First-principles data

## Li3Sr3Ni4N4 in Immm
PBEsol+DMFT at 600 K, paramagnetic results
DFT+DMFT mass enhancement factor: 1.46
Sommerfeld coefficient γ per formula unit from DMFT: 22.5 mJ/(mol K²)
instantaneous local moment (DFT+DMFT): 0.995 μ_B
long-time local moment from DMFT: 0.16 μ_B
charge gap of the paramagnetic DMFT solution: 0.0 eV